Calculated properties

r2SCAN+rVV10 gives CdTeMoO6 [P21212, orthorhombic] a conventional cell volume of 248.9 Å³ and a number of atoms in the cell of 18.
r2SCAN+SOC predicts that In2TeS2 [Cc, monoclinic] has a volume of the unit cell (20 atoms) of 605.5 Å³.
PET-OMat-S (machine-learned potential) gives TiZrHf4N6 [C2/m, monoclinic] a volume of the conventional unit cell of 274.9 Å³ and a number of formula units Z of 2.
DFT (LDA) gives In3GaP3As [Cm] a unit-cell volume of 386.4 Å³ and a number of formula units Z of 2.
PET-OMat-S (machine-learned potential) predicts that sulvanite-type copper tantalum telluride has a volume of the conventional unit cell (8 atoms) of 216.5 Å³.
DFT (r2SCAN) predicts that Al4MgAs4 [P-3m1, trigonal] has a unit-cell volume (9 atoms) of 199.3 Å³.
r2SCAN+rVV10 predicts that HfW2O8 [C2/c] has a unit-cell volume of 553.1 Å³ and a number of atoms in the cell of 44.
DFT (r2SCAN) gives PtSrBaNa [P3m1, trigonal] a unit cell volume (Z = 1) of 172.6 Å³.